First-principles data

Formula; Symmetry; Method; Remark; Result
LiBa2Mn3O6; Fmmm; PBE+U; -; volume of the conventional unit cell (96 atoms) 1406 Å³
SnO (stannous oxide); #198; WC; -; volume of the unit cell (Z = 4) 139.6 Å³
CaLa2Ag6; P6/mmm; DFT-PBEsol; -; "conventional cell volume 207.8 Å³; number of atoms in the cell 9"
In3Ga5N5As3; Pmm2; MACE-MPA-0 (machine-learned potential); doubtful: it relaxed to a cell whose proportions differ from the given one's by over 8%; "conventional cell volume 273.8 Å³; number of formula units Z 1; volume per atom 17.11 Å³"
Gd1 In5 Pt2 Sn2; #139; DFT-r2SCAN; -; cell volume (Z = 2) 462.2 Å³
Ho1 Sn6 V6; #191; DFT-r2SCAN; -; cell volume V (13 atoms) 238.7 Å³
Ba2AgSn; P21/m; DFT-r2SCAN; -; "cell volume 310.2 Å³; number of atoms in the cell 8; volume per atom 38.77 Å³"
rock-salt PbTe; Fm-3m; SevenNet-l3i5 (machine-learned potential); -; "unit cell volume 283.3 Å³; number of formula units Z 4"
Ag2 Cu1 P1 S4; #121; MACE-MPA-0 (machine-learned potential); -; volume of the unit cell (16 atoms) 328.4 Å³
CdZn5STe5; P3m1; DFT (LDA); -; unit-cell volume (Z = 1) 316.7 Å³
ordered Ba2NBr0.5I0.5; #12; SevenNet-0 (machine-learned potential); -; volume of the conventional unit cell (16 atoms) 502.1 Å³
Nb2 Ni3 Sn3 Zn1; #119; DFT-r2SCAN; -; "unit cell volume 317.2 Å³; number of atoms in the cell 18; volume per atom 17.62 Å³"